DFT results

r2SCAN predicts that TiZn5 (Cmmm) has a hull distance of 16 meV per atom, a cohesive energy E_c of 2.15 eV atom⁻¹, a N(E_F) of 0.38 per eV per atom, a band value of the electronic specific heat coefficient of 5.40 mJ/(mol K²) and a mass per unit volume of 7.18 g/cm^3. r2SCAN gives Zr6VAs2 (P-62m) a hull distance of 84 meV per atom, a cohesive energy E_c of 5.61 eV atom⁻¹, a N(E_F) of 0.77 per eV per atom, a band value of the electronic specific heat coefficient of 16.38 mJ/(mol K²) and a mass per unit volume of 6.90 g/cm^3. r2SCAN predicts that VMn2Co (P4/mmm) has a hull distance of 53 meV per atom, a cohesive energy E_c of 4.13 eV atom⁻¹, a N(E_F) of 0.53 per eV per atom, a band value of the electronic specific heat coefficient of 5.04 mJ/(mol K²) and a mass per unit volume of 7.31 g/cm^3. PBEsol+DMFT gives Ta15Ru (Pm-3m) a Sommerfeld parameter γ of 45.62 mJ/(mol K²). PBEsol+DMFT gives ScRhNiZn (F-43m) a Sommerfeld parameter γ of 7.332 mJ/(mol K²). PBEsol+DMFT predicts that In2CuGeO5 (P3m1) (on the lattice of Sc2CuGeO5) has a Sommerfeld parameter γ of 6.147 mJ/(mol K²). PET-OMAD-S (machine-learned potential) predicts that In2SnSe (I-42d) has a lowest Γ-point phonon frequency excluding acoustic modes (imaginary reported as negative) of 31.53 cm^-1, a direction-averaged CLTE at 300 K of 7.130 ppm/°C, a Grüneisen constant γ at 300 K of 0.677, a heat capacity at constant pressure (300 K) of 97.24 J/(mol K) and a third-law entropy at 298.15 K of 184.08 J/(mol K). r2SCAN predicts that Ga3Al11 (Immm) has a hull distance of 145 meV per atom, a cohesive energy E_c of 3.29 eV atom⁻¹, a N(E_F) of 0.35 per eV per atom, a band value of the electronic specific heat coefficient of 11.6 mJ/(mol K²) and a mass per unit volume of 3.39 g/cm^3.